Computed values

- TiNbO4 (space group I-4m2): GGA-PBEsol unit cell volume (Z = 2) 145.6 Å³, volume per atom 12.14 Å³
- AlYO3 (space group P3m1): DFT-LDA unit cell volume 57.16 Å³, number of formula units Z 1, volume per atom 11.43 Å³
- K2AgAuSe2 (space group C2/m): GGA-PBEsol unit cell volume (12 atoms) 344.1 Å³
- V2PdN (space group P6_3/mmc): r²SCAN unit cell volume 92.24 Å³, number of formula units Z 2
- zinc-blende mercury telluride: Stillinger-Weber (force field) unit cell volume 269.6 Å³, number of atoms in the cell 8
- copper zinc silicon selenide (space group Fmm2): PET-OMAD-S+D3(BJ) (machine-learned potential) unit cell volume 641.6 Å³, number of formula units Z 4
- Ba2NiAs2 (space group Ccce): r²SCAN unit cell volume (Z = 32) 4539 Å³
- ScFe2Ga (space group Fm-3m): GGA-PBE unit cell volume 220.3 Å³, number of formula units Z 4